Simulation summary

compound & symmetry & method & unit cell volume [Å³] & number of formula units Z \\
\hline
SrTiF6 & #225 & WC & 626.0 & 4 \\
SrCaPd2Au8 & Imm2 & HSE06 & 493.7 & 2 \\